Computed values

1. PbAg₂Cl₄ (#12): PET-MAD-S 1.6 (machine-learned potential) cell volume V (Z = 2) 388.2 Å³
2. AlInNa₂Te₄ (#82): r2SCAN conventional cell volume (16 atoms) 577.1 Å³
3. GdBi2O4Cl (P4/mmm): r2SCAN+rVV10 unit cell volume (Z = 1) 133.6 Å³
4. InNi₂Ti₂ (#127): r2SCAN conventional cell volume (Z = 2) 147.4 Å³
5. InRhSc₄ (#123): HSE06 unit cell volume (Z = 1) 128.1 Å³
6. Fe6SiP2 (P-6): PBE unit cell volume (Z = 1) 101.6 Å³
7. Fe3GaZn2 (P6/mmm): HSE12 (remark: not the ground state) unit-cell volume 99.62 Å³, number of formula units Z 1, volume per atom 16.60 Å³
8. Mn₂Hf (#194): PBEsol volume of the unit cell 162.3 Å³, number of formula units Z 4, volume per atom 13.52 Å³
9. TaTiSb (#139): LDA volume of the conventional unit cell (Z = 4) 223.6 Å³
10. Mo₃N₂ (#71): r2SCAN+rVV10 unit cell volume 110.5 Å³, number of formula units Z 2, volume per atom 11.05 Å³
11. Sc2MgGaN (P4/mmm): r2SCAN volume of the unit cell 80.70 Å³, number of formula units Z 1
12. La5As3PSb (Cm): PBEsol unit cell volume 581.8 Å³, number of formula units Z 2
13. WTiCa₂O₆ (#14): r2SCAN+U cell volume (20 atoms) 232.4 Å³
14. Sc3InAl2N6 (P3m1): PET-OMAD-S (machine-learned potential) volume of the unit cell 125.1 Å³, number of atoms in the cell 12
15. SrMgLa2O5 (Immm): MACE-MPA-0 (machine-learned potential) cell volume V 277.1 Å³, number of formula units Z 2
16. Na₄K₂RbCsSe₄ (#107): PET-OMat-S (machine-learned potential) conventional cell volume (24 atoms) 763.2 Å³, volume per atom 31.80 Å³